Compound  Space group  Method  Unit cell volume [Å³]  Number of formula units Z
B2 IrAl  Pm-3m  MACE-MPA-0 (machine-learned potential)  27.26  1